Computed values

With r²SCAN, we obtain for MgIn3 intermetallic (I4/mmm) an energy above hull of 19 meV/atom, a cohesive energy of 2.29 eV/atom, a states at Fermi level of 0.36 per eV per atom, an unenhanced Sommerfeld coefficient of 3.40 mJ/(mol K²) and a density of 6.29 g/cm³.
Calculations on CaNiZn2 intermetallic (Cmcm) with r²SCAN yield an energy above hull of 23 meV/atom, a cohesive energy of 2.69 eV/atom, a states at Fermi level of 0.54 per eV per atom, an unenhanced Sommerfeld coefficient of 5.08 mJ/(mol K²) and a density of 5.31 g/cm³.